Calculated properties

cubic elemental tin (space group Pm-3m)
functional: DFT (LDA)
remark: doubtful
volume of the conventional unit cell (1 atom): 27.15 Å³

Tl2AgAsSe4 (space group P1)
functional: r2SCAN+rVV10
volume of the conventional unit cell (Z = 1): 215.9 Å³

tetragonal CrIrO6Ti (space group P4_2nm)
functional: r2SCAN+U
volume of the conventional unit cell (Z = 2): 186.3 Å³

YCu4Al2 (space group I4/mmm)
functional: DFT (PBEsol)
volume of the conventional unit cell: 203.6 Å³
number of atoms in the cell: 14

tetragonal La2LiSb4 (space group P-4m2)
functional: DFT (r2SCAN)
volume of the conventional unit cell (Z = 1): 200.1 Å³

Cd3SbBr3 (space group Pm-3m)
functional: DFT (LDA)
volume of the conventional unit cell: 184.3 Å³
number of formula units Z: 1

tetragonal Al6MnReRh4 (space group I4/mmm)
functional: DFT (r2SCAN)
volume of the conventional unit cell: 322.5 Å³
number of formula units Z: 2
volume per atom: 13.44 Å³

Hf6MnCo9Si2 (space group P-3m1)
functional: DFT (r2SCAN)
volume of the conventional unit cell (18 atoms): 244.6 Å³

tetragonal CoRuTiZn (space group P4mm)
functional: DFT (r2SCAN)
volume of the conventional unit cell: 52.88 Å³
number of atoms in the cell: 4

monoclinic CN3Ti8 (space group P2/m)
functional: GFN1-xTB (tight binding)
remark: doubtful: it relaxed to a cell whose proportions differ from the given one's by over 8%
volume of the conventional unit cell (12 atoms): 148.1 Å³

monoclinic As3Mg2Ni10P (space group C2)
functional: PET-OMat-S (machine-learned potential)
volume of the conventional unit cell: 423.3 Å³
number of formula units Z: 2

cubic CoGaRuTi (space group F-43m)
functional: HISS
volume of the conventional unit cell: 203.3 Å³
number of formula units Z: 4

orthorhombic ILaSe (space group Pnma)
functional: MACE-MPA-0 (machine-learned potential)
remark: doubtful: the result may have an error that comes from the set-up or the analysis
volume of the conventional unit cell (Z = 4): 543.3 Å³
volume per atom: 45.27 Å³

cubic GeHfLiRh (space group F-43m)
functional: WC
volume of the conventional unit cell (Z = 4): 236.6 Å³

monoclinic AlScSe3 (space group C2/m)
functional: rev-vdW-DF2
volume of the conventional unit cell (20 atoms): 498.2 Å³
volume per atom: 24.91 Å³

wurtzite Si0.5Ge0.5 (space group P6_3mc)
functional: SevenNet-l3i5 (machine-learned potential)
volume of the conventional unit cell: 87.68 Å³
number of atoms in the cell: 4
volume per atom: 21.92 Å³